Reported measurements

- Fe3B7O13Cl (trigonal boracite, R3c, hexagonal axes, 144 atoms per cell, 298 K, X-ray diffraction): conventional cell volume (experimental) 1356 Å³